Computed values

When CuAuZnGeSe$_4$ [I$\bar{4}$] is calculated with PET-MAD-S 1.6 (machine-learned potential), the volume of the conventional unit cell (16 atoms) is 369.9 Å³.
When MgBeH$_4$ [I$\bar{4}$] is calculated with DFT (r2SCAN), the volume of the conventional unit cell is 132.5 Å³ and the number of atoms in the cell is 12.
We ran AM05 on wurtzite AlP [P63mc] and found that its volume of the conventional unit cell is 82.31 Å³, its number of formula units Z is 2 and its volume per atom is 20.58 Å³.
When Hf$_2$RuNb$_2$N$_5$ [R3m] is calculated with PET-OMat-S (machine-learned potential), the volume of the conventional unit cell (hexagonal axes) is 331.2 Å³ and the number of atoms in the cell is 30.